Calculated properties

YNb3O6 (P6322) was studied in r2SCAN, of the electrons alone, at long wavelengths, where its double refraction equals 1.060 and its optical refractive index equals 2.848.
Within r2SCAN+rVV10, Na2CuHgCl6 (P1) is found to have a modulus of the Cu atomic spin moment with SO coupling of 0.57 μ_B.
Within r2SCAN, PtPd₂Cr (No. 119) is found to have a worst-axis resistivity scaling figure of merit ρ0 × λ of 16.5 ×10⁻¹⁶ Ω m².
Within r2SCAN+rVV10, Bi₂CeTl₃Se₆ (No. 12) is found to have an electron occupation of the 6s subshell per thallium atom of 1.9, a Tl 6s-band center vs. VBM (occupied states) of -5.28 eV, an electron occupation of the 6p subshell per thallium atom of 1.0, an electron occupation of the 5d subshell per cerium atom of 1.7, an electron occupation of the 4f subshell per cerium atom of 1.2 and a Ce 4f-band center vs. VBM (occupied states) of -0.21 eV.
Within r2SCAN+rVV10, NbFr₂AtBr₅ (No. 107) is found to have an n-type DOS effective mass of 1.5 m₀, an effective DOS Nc (T = 300 K) of 4.7e+19 cm⁻³, a ΔE to next CB (same spin) of 0.04 eV, a separation between Ec↑ and Ec↓ of 0.45 eV, a valence-band hole effective mass of 1.7 m₀ and a hole density-of-states effective mass of 1.1 m₀.
Within r2SCAN, RuTiBiO₆ (No. 149) is found to have a Curie-Weiss temperature θCW of -193 K.
Within r2SCAN, Sc3MgC (Pm-3m) is found to have a K0 of 88 GPa.
Within r2SCAN, Au₂Sr₂Ge₃ (No. 63) is found to have a density of states at the Fermi level with spin-orbit coupling of 0.28 per eV per atom.
niobium arsenide (001)/RuGe(100) was studied in r2SCAN+rVV10, where its shortest film–substrate distance equals 2.58 angstrom.
Ga₃ZnSr (No. 119) was studied in r2SCAN, where its electron occupation of the 3d subshell per zinc atom equals 10, its Zn 3d-band center vs. EF (occupied states) equals -7.55 eV, its electron occupation of the 4s subshell per gallium atom equals 1.2, its Ga 4s-band center vs. EF (occupied states) equals -6.70 eV, its electron occupation of the 4p subshell per gallium atom equals 2.6 and its Ga 4p-band center vs. EF (occupied states) equals -3.02 eV.
Within r2SCAN, RbLuF4 (Cmcm) is found to have a static k value of 6.5.
a (01-11)-oriented UTl₂O₆ surface (No. 150) was studied in r2SCAN, where its surface energy equals 0.73 J/m².
CoV₂O₁₀P₂ (No. 14) (evaluated at temperature T = 300 K) was studied in r2SCAN+U, where its median mean free path of heat-carrying phonons equals 29 nm, its median group velocity vg of the heat carriers equals 3.6 km/s and its median phonon lifetime (heat-carrying modes) equals 6.5 ps.
Within r2SCAN, ZrSc₃O₆ (No. 11) is found to have a hyperbolic bandwidth of 0.75 eV and an avg. Im ε_inter for λ from 800 to 2500 nm of 2.3.
Within r2SCAN+rVV10, In₂Ag₂SeS₃ (No. 5) (evaluated at temperature T = 300 K) is found to have a median mean free path of heat-carrying phonons of 3.3 nm, a median group velocity vg of the heat carriers of 1.2 km/s and a median phonon lifetime (heat-carrying modes) of 3.3 ps.
Within r2SCAN, Cd on the Al site (Cd_Al) (site 7 of 7) in Al₁₁Cu₅ (No. 99) (4.55% Cd-doped) is found to have an average DOS within approximately ±0.4 eV of the Fermi level of 0.327 states/eV per atom.
Within a photodiode's simulation (drift-diffusion, with HSE06's gap and AMSET on r2SCAN's bands), Zn₂HgTe₃ (No. 9) is found to have a PD bandwidth of 9.40 GHz, a product of 3 dB bandwidth and QE of 9.40 GHz, a saturation photocurrent per unit area of 970.6 A/cm² and a quantum efficiency at a wavelength of 355 nm of 100 %.
Within r2SCAN+rVV10, P₂Te (No. 12) is found to have a density of states at the Fermi level of 0.32 per eV per atom.
Cd₃Pb₃SSe₅ (No. 156) was studied in HSE06, where its calculated lowest direct band-gap energy E_dir equals 1.204 eV and its harmonic average of the effective mass of holes over crystal directions equals 0.469 m₀.
Within PBE0, Zr on the Y site neighboring Ge on the Y site (Zr_Y–Ge_Y) in cubic Y₂O₃ is found to have a binding energy ((Ge_Y–Zr_Y)[+2] from Ge_Y[+1] + Zr_Y[+1], positive if bound) of -0.08 eV, a binding energy ((Ge_Y–Zr_Y)[0] from Ge_Y[−1] + Zr_Y[+1], positive if bound) of 0.60 eV and a binding energy ((Ge_Y–Zr_Y)[−1] from Ge_Y[−1] + Zr_Y[0], positive if bound) of 0.91 eV.
Within r2SCAN+rVV10, the (11-1) surface of AgInTeS (Cc) (ending in Ag over S, from the bulk band edges) is found to have a surface EA of 5.01 eV.
Within r2SCAN, La2CoRu2 (Immm) is found to have a magnitude of CQ(Co) of 43.1 MHz, a frequency of the uppermost Co NQR line of 9.23 MHz, a zz component of the Ru electric-field-gradient tensor in its principal axis system of -11.0 ×10²¹ V/m², a Ru-site field-gradient asymmetry parameter of 0.39, a magnitude of CQ(Ru) of 122 MHz and a frequency of the uppermost Ru NQR line of 35.5 MHz.
Within r2SCAN, pyrite-type PdAs₂ (remark: metallic, and in good metals electrons carry most of the heat) is found to have a κe (Wiedemann–Franz, 300 K) of 29 W/mK, a ratio of bulk modulus to shear modulus of 1.88, a longitudinal sound velocity vL of 5.19 km/s, a transverse elastic wave velocity vt of 2.90 km/s, an average sound speed v_avg of 3.23 km/s, a Debye characteristic temperature of 365 K and a κL,min of 0.88 W/mK.
Within r2SCAN, NbRaF₆ (No. 12) is found to have a mean atomic spin moment of niobium including its induced spin density of 1 μ_B.
BaAl2O4 (P6322) was studied in r2SCAN, where its r2SCAN-calculated ε_inf equals 2.86.
Within r2SCAN, Fe₁₁Si (No. 65) (at a pressure of 3 GPa) is found to have an a-axis lattice constant of 4.008 angstrom, a unit cell dimension b of 12.05 angstrom, a c-axis lattice parameter of 5.643 angstrom, a ρ of 7.827 g/cc, an average nearest-neighbor distance of 2.444 angstrom and a shortest Fe–neighbor distance in the first coordination shell of 2.438 angstrom.
GaInSc₂O₆ (No. 164) was studied in G0W0+BSE, where its BSE refractive index at 589 nm equals 2.168.
Within r2SCAN, CrBaSeO₆ (No. 5) is found to have a shortest Se–O bond length of 1.79 angstrom, a shortest Cr–O bond length of 1.83 angstrom and a shortest Ba–O bond length of 2.66 angstrom.
NaCoAs (P4/nmm) (double counting: fixed, bands: r2scan, kelvin: 600, wavelength: 5000) was studied in r2SCAN+DMFT at 600 K with no U on the anions and a fixed double counting, paramagnetic, from the conductivity under 0.5 eV, where its DMFT plasma frequency from the optical conductivity below 0.5 eV equals 3.40 eV.
Within r2SCAN, In₈AgCa₂ (No. 123) is found to have a calculated band gap Eg of 0.00 eV.
Within r2SCAN, Sc₃Te (No. 62) is found to have a shortest Sc–Te bond length of 2.89 angstrom.
Within r2SCAN+rVV10, Rb₄TeI₇ (No. 12) is found to have an E_f of -1.11 eV per atom.